Task: estimate the DFT-HSE06 result for Bi3B5O12 (Pnma) (remark: or more).
Answer: electron mass in HSE06, in the heaviest direction 50 mₑ